Computed values

According to r2SCAN+rVV10 with HSE06 band edges, C substituting for As in As2InK2Li (Cmce, No. 64) (site 8e at 0.25 0.4 0.25) has a full width at half maximum of the emission band at 300 K for electron capture at charge 0 of 0.30 eV.

According to r2SCAN with HSE06 band edges, an As-on-Al antisite defect in CuAu-ordered Ga0.5Al0.5As has an emission linewidth at 300 K for hole capture by the 0 charge state of 0.20 eV.

At the r2SCAN with HSE06 band edges level, O vacancy in SrSeO3 (P21/m) (site 2e at 0.83 0.25 0.89) (remark: further charges may be stable) shows a full width at half maximum of the emission band at 300 K for electron capture at charge +1 of 0.65 eV.

According to r2SCAN with HSE06 band edges, Mo at an interstitial site in ceria (cerium(IV) oxide) (remark: further charges may be stable) has a full width at half maximum of the emission band at 300 K for electron capture at charge +3 of 0.32 eV.